Computed values

HSE06 gives CuIn2PS2 in I-4m2 (at a pressure of 6 GPa) a theoretical VBM–CBM gap of 1.24 eV.

HSE06 gives Cs2BiReO6 in Cm a theoretical VBM–CBM gap of 2.62 eV.